YInTe2 in P6_3/mmc, #194 was studied in r2SCAN+rVV10, where its unit cell volume equals 266.9 Å³, its number of formula units Z equals 2 and its volume per atom equals 33.36 Å³.
low-temperature covellite (CuS) was studied in PET-OMat-S (machine-learned potential), where its cell volume V equals 407.0 Å³ and its number of atoms in the cell equals 24.
Within r²SCAN, Gd3GaN in Pm-3m, #221 is found to have a volume of the unit cell of 110.8 Å³, a number of formula units Z of 1 and a volume per atom of 22.16 Å³.
Within HSE06, Be4Sn4P4Bi3Sb in P1, #1 is found to have a unit-cell volume of 386.9 Å³, a number of formula units Z of 1 and a volume per atom of 24.18 Å³.
YPtGe in P-6m2, #187 was studied in r²SCAN, where its unit cell volume (Z = 1) equals 59.61 Å³ and its volume per atom equals 19.87 Å³.
Within PET-OMat-S (machine-learned potential), Y3IrAg2 in P-3m1 is found to have a volume of the unit cell of 135.2 Å³ and a number of formula units Z of 1.
Within r2SCAN+D3(BJ), La2GeI2 in C2/m is found to have a volume of the unit cell (Z = 2) of 375.5 Å³.
Rb2LiAlF6 in P-3m1, #164 was studied in r²SCAN, where its unit-cell volume equals 145.8 Å³, its number of formula units Z equals 1 and its volume per atom equals 14.58 Å³.
Within r2SCAN+rVV10, EuGe15SiTe31 in P1, #1 is found to have a unit cell volume (48 atoms) of 1601 Å³ and a volume per atom of 33.36 Å³.
PtNiCuZn in Pmm2, #25 was studied in PET-OMat-S (machine-learned potential), where its unit cell volume (Z = 1) equals 52.07 Å³.
Hf2Ti2CN3 in Pmm2, #25 was studied in PET-OMat-S (machine-learned potential), where its unit cell volume (Z = 1) equals 87.39 Å³.
SrCaTi2O6 in P4/mmm, #123 was studied in PET-OMAD-S (machine-learned potential), where its unit-cell volume equals 115.4 Å³, its number of formula units Z equals 1 and its volume per atom equals 11.54 Å³.
Co2TeO6 in P4_2/mnm, #136 was studied in r2SCAN+U+rVV10, where its cell volume V (Z = 2) equals 171.2 Å³.
BaHfV2O8 in P-3m1, #164 was studied in HSE06, where its unit cell volume (Z = 1) equals 198.8 Å³.
Within LDA, SrAuBi in P6_3/mmc, #194 is found to have a volume of the conventional unit cell of 167.5 Å³, a number of formula units Z of 2 and a volume per atom of 27.92 Å³.
Within PBE+U, BaYMnO4 in Pnma, #62 is found to have a unit cell volume of 386.7 Å³ and a number of formula units Z of 4.